DFT results

Ni2PdSn2 (P3m1)
functional: DFT (r2SCAN)
cell volume (Z = 1): 81.56 Å³
volume per atom: 16.31 Å³

body-centered cubic molybdenum
functional: DFT-PBEsol
unit cell volume (2 atoms): 30.64 Å³

Zn2NH (Fddd)
functional: MS1
remark: doubtful: the cell isn't fully relaxed
volume of the conventional unit cell: 332.4 Å³
number of atoms in the cell: 32
volume per atom: 10.39 Å³

Cd2MgS3 (Imm2)
functional: DFT-PBEsol
volume of the unit cell (Z = 2): 287.9 Å³

Sn4CaLi2 (I4/mmm)
functional: DFT (r2SCAN)
unit cell volume (14 atoms): 342.9 Å³
volume per atom: 24.49 Å³

AlCaLiN2 (P21/c)
functional: r2SCAN+rVV10
volume of the conventional unit cell (Z = 4): 226.0 Å³

AuAlPCl (R3m)
functional: vdW-DF-cx
unit cell volume (hexagonal axes, Z = 3): 233.2 Å³

SnAuPdSc (F-43m)
functional: r2SCAN+SOC
volume of the conventional unit cell: 293.9 Å³
number of atoms in the cell: 16
volume per atom: 18.37 Å³

Al4ScLa3O12 (Im-3m)
functional: DFT-PBEsol
cell volume V: 416.2 Å³
number of atoms in the cell: 40

TiSi2 (Fm-3m)
functional: DFT-PBE
unit cell volume (12 atoms): 210.0 Å³

In4BSb5 (R3m)
functional: DFT-PBEsol
unit cell volume (hexagonal axes): 937.2 Å³
number of atoms in the cell: 30

Si5GeN8 (Pm)
functional: DFT-PBE
volume of the unit cell: 153.4 Å³
number of atoms in the cell: 14
volume per atom: 10.96 Å³

Nb2SSe3 (P3m1)
functional: PBE+D3(BJ)
conventional cell volume: 123.4 Å³
number of formula units Z: 1
volume per atom: 20.57 Å³

Fr5HCl4 (Immm)
functional: r2SCAN+rVV10
volume of the unit cell: 844.6 Å³
number of atoms in the cell: 20

tungsten disulphide (P63/mmc)
functional: PBE+D3(BJ)
unit cell volume (Z = 2): 104.6 Å³

Ga3Y2 (I4/mmm)
functional: DFT (r2SCAN)
unit cell volume: 215.1 Å³
number of atoms in the cell: 10